Computed values

## AgMg3Rh2 (#123)
r²SCAN results
real part of the dielectric function at 633 nm: -12
imaginary part of the dielectric function at 633 nm: 14

## AuGe2Y2 (#127)
r²SCAN results
interband contribution to ε2 at 0.5 eV: 19
interband contribution to ε2 at 0.75 eV: 23
interband contribution to ε2 at 1 eV: 19
interband contribution to ε2 at 1.25 eV: 21
interband contribution to ε2 at 1.5 eV: 19
interband contribution to ε2 at 2 eV: 20

## BaGeO6Te (#149), hydrogen in an interstitial position (H_i)
HSE06 results
(1-/1+) charge transition level above the VBM: 4.03 eV
(1-/1+) charge transition level below the CBM: 1.00 eV

## SrNiIrAl5 (Imm2)
r²SCAN results
Sr-site Vzz: 6.91 ×10²¹ V/m²
asymmetry parameter of the electric field gradient at Sr: 0.19
magnitude of e²qQ/h at the Sr site: 50.9 MHz
position of the highest-frequency peak in the strontium NQR spectrum: 8.47 MHz
Ni-site Vzz: -1.77 ×10²¹ V/m²
asymmetry parameter of the electric field gradient at Ni: 0.57

## LaOsSi3 (#107)
r²SCAN results
interband contribution to ε2 at 3 eV: 14
interband contribution to ε2 at 5 eV: 11

## AlAsIn3N3 (#6), neutral indium-on-arsenic antisite defect (InAs), 32-atom simulation cell, with respect to the elemental phases
HSE06 results
remark: doubtful: it includes the strain energy of another functional's geometry
defect formation energy: -0.74 eV

## BaGeN2 (I-42d)
r²SCAN with spin–orbit coupling results
spin-orbit-induced spin splitting in the valence band: 5 meV
spin-splitting energy ΔE (CB): 11 meV

## Zr2WSe7 (P-3m1)
r²SCAN+rVV10 results
remark: the magnetic order is undecided
net magnetic moment μ: 0.04 μ_B/atom

## InS5ScSr2 (#36)
r²SCAN results
elastic modulus c44: 29.2 GPa
elastic modulus c55: 29.6 GPa
elastic modulus c66: 30.9 GPa

## Ga2GeN4Zn (#121), vacant gallium site (VGa)
r²SCAN with HSE06 band edges results
zero-phonon line for hole capture in charge state -1: 1.55 eV
reorganisation energy λ for hole capture by a centre of charge -1: 0.30 eV
avg. phonon energy (h⁺ capture at q = -1): 60 meV
HR factor S, lower limit (h⁺ capture, charge state -1): 5.0
classical barrier ΔEb for non-radiative hole capture in the -1 charge state: 1.31 eV
luminescence band maximum for radiative capture of a hole by the defect with charge -1: 1.25 eV

## Ge2InO8Ta (#119)
HSE06 results
calculated electronic band gap: 5.25 eV

## D023 zirconium trialuminide
r²SCAN results
incompressibility: 110 GPa

## Y2RhGa6 (P-3m1)
r²SCAN results
absorption cross section per unit volume of a small sphere in water from 400 to 700 nm: 13 μm²/μm³
absorption cross section per unit volume of a small sphere in water from 700 to 1350 nm: 4.7 μm²/μm³

## F12Ga3RbTl2 (#166)
r²SCAN results
calculated minimum vertical gap between the valence and conduction bands: 5.74 eV
calculated band gap including spin-orbit coupling: 5.52 eV

## melt-quenched amorphous indium-tellurium-selenium (15 at.% In, 8 at.% Te and 77 at.% Se)
r²SCAN+rVV10 results
remark: a learned potential made the glass
harmonic specific heat at 100 K: 0.212 J/(g K)
harmonic specific heat at 150 K: 0.245 J/(g K)
harmonic specific heat at 200 K: 0.260 J/(g K)
harmonic specific heat at 250 K: 0.267 J/(g K)
harmonic specific heat at 300 K: 0.272 J/(g K)
harmonic specific heat at 400 K: 0.276 J/(g K)

## BaCaF6V (#163)
r²SCAN+U results
remark: without LO-TO splitting
highest optical phonon frequency at Γ: 481 cm^-1

## PPdSc (#11)
r²SCAN results
plasma energy ħω_p: 1.18 eV
root-mean-square Fermi velocity: 2.38 ×10⁵ m/s
ρ0λ product: 93.7 ×10⁻¹⁶ Ω m²
ωp,min: 0.87 eV
maximum plasma energy ħω_p: 1.36 eV
resistivity–mean free path product along the best axis: 66.5 ×10⁻¹⁶ Ω m²

## CrRbSnTe3 (#11)
r²SCAN with spin–orbit coupling results
MAE per unit volume: 0.20 MJ/m³
MAE: 0.25 meV per magnetic atom
spin magnetization: 0.17 T

## ordered ZrSb0.5P0.5 (#194)
r²SCAN results
Zr-site Vzz: -1.93 ×10²¹ V/m²
asymmetry parameter of the electric field gradient at Zr: 0.00
magnitude of e²qQ/h at the Zr site: 8.20 MHz
position of the highest-frequency peak in the zirconium NQR spectrum: 2.46 MHz
Sb-site Vzz: -5.01 ×10²¹ V/m²
asymmetry parameter of the electric field gradient at Sb: 0.00

## B2H11LiN2 (#14)
r²SCAN and r²SCAN+rVV10 results
highest infrared-active longitudinal optical mode frequency: 3511 cm^-1

## Ba3YRu2O9 (P63/mmc)
r²SCAN results
formation energy per atom: -2.52 eV/atom

## AsGe3Ir4Sr2 (#115)
r²SCAN results
incompressibility: 138 GPa

## Ga2STe3Zn (#1)
r²SCAN with spin–orbit coupling results
intrinsic electrical conductivity divided by the relaxation time at 900 K: 0.0017 ×10¹⁸ per Ω m s

## Co4Ir5Ni(201) slab (#13)
r²SCAN results
vacuum work function: 4.88 eV